Q: What does r2SCAN give for Al3Ni5 (space group Cmmm, No. 65)?
A: The total magnetic moment is 0.00 μB per formula unit.